Simulation summary

| Formula | Symmetry | Functional | Result |
|---|---|---|---|
| TiScSr<sub>3</sub>O<sub>6</sub> | R-3c, no. 167 | r²SCANh | volume of the conventional unit cell (hexagonal axes) 905.5 Å³; number of formula units Z 6 |
| Al<sub>2</sub>Mo<sub>3</sub>W<sub>3</sub> | Pmm2, no. 25 | MACE-MPA-0 (machine-learned potential) | conventional cell volume (8 atoms) 123.1 Å³ |